Computed values

We ran DFT-r2SCAN on tetragonal C1 Cr1 Ru2 Sc1 (space group P4/mmm) and found that its electrons per atom (filled shells, C 2p) is 3.3 and its band centre from the Fermi level (filled shells, C 2p) is -5.10 eV.
When tetragonal Au5 Si1 Sn1 (space group P4/mmm) is calculated with DFT-r2SCAN, the electrons per atom (filled shells, Si 3p) is 3.1 and the band centre from the Fermi level (filled shells, Si 3p) is -4.89 eV.
We ran DFT-r2SCAN on K6HF5 (space group C2/m) and found that its electrons per atom (filled shells, K 3p) is 6.0, its band centre from the valence band top (filled shells, K 3p) is -12.29 eV, its electrons per atom (filled shells, H 1s) is 1.6, its band centre from the valence band top (filled shells, H 1s) is -0.05 eV, its electrons per atom (filled shells, F 2p) is 5.8 and its band centre from the valence band top (filled shells, F 2p) is -2.86 eV.
When rhombohedral Ba1 Ge2 Pd1 (space group R$\bar{3}$m) is calculated with DFT-r2SCAN, the electrons per atom (filled shells, Ge 4p) is 3.0 and the band centre from the Fermi level (filled shells, Ge 4p) is -2.79 eV.
We ran DFT-r2SCAN on tetragonal Au4 Sc1 Zn3 (space group P4/mmm) and found that its electrons per atom (filled shells, Sc 3d) is 2.0, its band centre from the Fermi level (filled shells, Sc 3d) is -2.79 eV, its electrons per atom (filled shells, Au 5d) is 9.7, its band centre from the Fermi level (filled shells, Au 5d) is -5.10 eV, its electrons per atom (filled shells, Zn 3d) is 10 and its band centre from the Fermi level (filled shells, Zn 3d) is -7.79 eV.
We ran DFT-r2SCAN on orthorhombic Pd5 Si3 Sr1 (space group Cmcm) and found that its electrons per atom (filled shells, Pd 4d) is 9.3, its band centre from the Fermi level (filled shells, Pd 4d) is -3.69 eV, its electrons per atom (filled shells, Si 3p) is 2.9 and its band centre from the Fermi level (filled shells, Si 3p) is -3.64 eV.
We ran r2SCAN+rVV10 on trigonal Br7 Sc3 Se1 (space group P3m1) and found that its electrons per atom (filled shells, Sc 3d) is 1.6, its electrons per atom (filled shells, Se 4p) is 4.6, its band centre from the valence band top (filled shells, Se 4p) is -0.93 eV, its electrons per atom (filled shells, Br 4p) is 5.4 and its band centre from the valence band top (filled shells, Br 4p) is -1.93 eV.
When Mo3Rh5 (space group Amm2) is calculated with DFT-r2SCAN, the electrons per atom (filled shells, Mo 4d) is 5.1, the band centre from the Fermi level (filled shells, Mo 4d) is -2.84 eV, the electrons per atom (filled shells, Rh 4d) is 8.1 and the band centre from the Fermi level (filled shells, Rh 4d) is -3.30 eV.
We ran DFT-r2SCAN on trigonal Ba1 Cu1 F6 Li1 (space group P312) and found that its electrons per atom (filled shells, Ba 5p) is 5.9, its band centre from the valence band top (filled shells, Ba 5p) is -8.82 eV, its electrons per atom (filled shells, Cu 3d) is 8.7, its band centre from the valence band top (filled shells, Cu 3d) is -3.05 eV, its electrons per atom (filled shells, F 2p) is 5.7 and its band centre from the valence band top (filled shells, F 2p) is -1.78 eV.
We ran DFT-r2SCAN on Ba2NiPd3Sb4 (space group P-4m2) and found that its electrons per atom (filled shells, Ba 5p) is 6.0, its band centre from the Fermi level (filled shells, Ba 5p) is -13.48 eV, its electrons per atom (filled shells, Ni 3d) is 9.0, its band centre from the Fermi level (filled shells, Ni 3d) is -1.37 eV, its electrons per atom (filled shells, Pd 4d) is 9.4 and its band centre from the Fermi level (filled shells, Pd 4d) is -3.24 eV.
When orthorhombic Ba1 Nd1 S6 Sn2 (space group Pmc2$_1$) is calculated with DFT-r2SCAN, the electrons per atom (filled shells, Ba 5p) is 6.0, the band centre from the valence band top (filled shells, Ba 5p) is -12.50 eV, the electrons per atom (filled shells, Nd 5d) is 1.8, the electrons per atom (filled shells, Sn 5s) is 1.4, the band centre from the valence band top (filled shells, Sn 5s) is -7.20 eV and the electrons per atom (filled shells, Sn 5p) is 1.9.
When triclinic C$_{32}$H$_{24}$Cl$_2$Cu$_2$N$_4$O$_6$ (space group P$\bar{1}$) is calculated with r2SCAN+rVV10, the electrons per atom (filled shells, C 2p) is 2.7, the band centre from the valence band top (filled shells, C 2p) is -5.22 eV, the electrons per atom (filled shells, O 2p) is 4.8, the band centre from the valence band top (filled shells, O 2p) is -3.96 eV, the electrons per atom (filled shells, Cl 3p) is 5.7 and the band centre from the valence band top (filled shells, Cl 3p) is -1.29 eV.
When tetragonal Fe1 Pd1 Sc2 (space group P4/mmm) is calculated with DFT-r2SCAN, the electrons per atom (filled shells, Sc 3d) is 1.9, the band centre from the Fermi level (filled shells, Sc 3d) is -1.84 eV, the electrons per atom (filled shells, Fe 3d) is 6.8, the band centre from the Fermi level (filled shells, Fe 3d) is -1.95 eV, the electrons per atom (filled shells, Pd 4d) is 9.3 and the band centre from the Fermi level (filled shells, Pd 4d) is -3.64 eV.
We ran DFT-r2SCAN on tetragonal F6 O1 Zn4 (space group P4$_2$/nmc) and found that its electrons per atom (filled shells, Zn 3d) is 9.9, its band centre from the valence band top (filled shells, Zn 3d) is -3.54 eV, its electrons per atom (filled shells, O 2p) is 5.4, its band centre from the valence band top (filled shells, O 2p) is -2.27 eV, its electrons per atom (filled shells, F 2p) is 5.8 and its band centre from the valence band top (filled shells, F 2p) is -3.12 eV.
We ran r2SCAN+rVV10 on orthorhombic Au1 S4 Ta1 Tl2 (space group Fddd) and found that its electrons per atom (filled shells, S 3p) is 4.5 and its band centre from the valence band top (filled shells, S 3p) is -2.55 eV.
When tetragonal Ag1 Ir1 La2 Pd1 (space group P4/nmm) is calculated with DFT-r2SCAN, the electrons per atom (filled shells, Pd 4d) is 9.3, the band centre from the Fermi level (filled shells, Pd 4d) is -2.95 eV, the electrons per atom (filled shells, Ag 4d) is 9.8 and the band centre from the Fermi level (filled shells, Ag 4d) is -4.89 eV.